Calculated properties

r2SCAN, harmonic gives Sc2CoCuSn2 in P-4m2, no. 115 a harmonic vibrational entropy at 298 K from r2SCAN of 198.6 J/(mol K), a highest zone-centre mode frequency from r²SCAN, neglecting LO–TO splitting of 238 cm⁻¹, a phonon ω_min (r2SCAN, negative if imaginary, else 0) of 0 cm⁻¹, a lowest Γ-point optical phonon frequency (r2SCAN, negative if imaginary) of 112 cm⁻¹, an avg. phonon freq. (DFT, r2SCAN) of 163 cm⁻¹ and a r2SCAN ZPE of 30.4 meV per atom. r2SCAN, harmonic predicts that HfTi2O in Cmmm has a harmonic vibrational entropy at 298 K from r2SCAN of 95.2 J/(mol K), a highest zone-centre mode frequency from r²SCAN, neglecting LO–TO splitting of 543 cm⁻¹, a phonon ω_min (r2SCAN, negative if imaginary, else 0) of 0 cm⁻¹, a lowest Γ-point optical phonon frequency (r2SCAN, negative if imaginary) of 156 cm⁻¹, an avg. phonon freq. (DFT, r2SCAN) of 269 cm⁻¹ and a r2SCAN ZPE of 50.0 meV per atom. r2SCAN, harmonic gives Ba3PtSb2 in Pnma, no. 62 a harmonic vibrational entropy at 298 K from r2SCAN of 302.4 J/(mol K), a highest zone-centre mode frequency from r²SCAN, neglecting LO–TO splitting of 138 cm⁻¹, a phonon ω_min (r2SCAN, negative if imaginary, else 0) of 0 cm⁻¹, a lowest Γ-point optical phonon frequency (r2SCAN, negative if imaginary) of 30 cm⁻¹, an avg. phonon freq. (DFT, r2SCAN) of 82 cm⁻¹ and a r2SCAN ZPE of 15.2 meV per atom. r2SCAN, harmonic predicts that K2Au7Cd12 in P-6, no. 174 has a harmonic vibrational entropy at 298 K from r2SCAN of 1050 J/(mol K), a highest zone-centre mode frequency from r²SCAN, neglecting LO–TO splitting of 146 cm⁻¹, a phonon ω_min (r2SCAN, negative if imaginary, else 0) of 0 cm⁻¹, a lowest Γ-point optical phonon frequency (r2SCAN, negative if imaginary) of 29 cm⁻¹, an avg. phonon freq. (DFT, r2SCAN) of 86 cm⁻¹ and a r2SCAN ZPE of 16.0 meV per atom. r2SCAN, harmonic predicts that Mn3Co2RuAs3 in Amm2 has a harmonic vibrational entropy at 298 K from r2SCAN of 293.4 J/(mol K), a highest zone-centre mode frequency from r²SCAN, neglecting LO–TO splitting of 279 cm⁻¹, a phonon ω_min (r2SCAN, negative if imaginary, else 0) of 0 cm⁻¹, a lowest Γ-point optical phonon frequency (r2SCAN, negative if imaginary) of 63 cm⁻¹, an avg. phonon freq. (DFT, r2SCAN) of 174 cm⁻¹ and a r2SCAN ZPE of 32.4 meV per atom. r2SCAN, harmonic gives HfTaWB2 in Amm2, no. 38 a harmonic vibrational entropy at 298 K from r2SCAN of 112.0 J/(mol K), a highest zone-centre mode frequency from r²SCAN, neglecting LO–TO splitting of 643 cm⁻¹, a phonon ω_min (r2SCAN, negative if imaginary, else 0) of 0 cm⁻¹, a lowest Γ-point optical phonon frequency (r2SCAN, negative if imaginary) of 128 cm⁻¹, an avg. phonon freq. (DFT, r2SCAN) of 321 cm⁻¹ and a r2SCAN ZPE of 59.8 meV per atom. r2SCAN, harmonic predicts that MnFeNi2B4 in Pm has a harmonic vibrational entropy at 298 K from r2SCAN of 129.6 J/(mol K), a highest zone-centre mode frequency from r²SCAN, neglecting LO–TO splitting of 785 cm⁻¹, a phonon ω_min (r2SCAN, negative if imaginary, else 0) of 0 cm⁻¹, a lowest Γ-point optical phonon frequency (r2SCAN, negative if imaginary) of 194 cm⁻¹, an avg. phonon freq. (DFT, r2SCAN) of 399 cm⁻¹ and a r2SCAN ZPE of 74.2 meV per atom.